## hcp metallic silver (space group P6_3/mmc)
r2SCAN meta-GGA results
unit cell volume: 34.68 Å³
number of atoms in the cell: 2
volume per atom: 17.34 Å³

## NaTiS2 (space group P-3m1)
DFT (PBEsol) results
unit cell volume: 70.34 Å³
number of atoms in the cell: 4